DFT results

compound	symmetry	method	result
LiSbAt4	C2/m	r²SCAN+rVV10	conventional cell volume 464.5 Å³; number of atoms in the cell 12
Cu4CdSn	C2/m	PET-MAD-S 1.6 (machine-learned potential)	cell volume (12 atoms) 176.5 Å³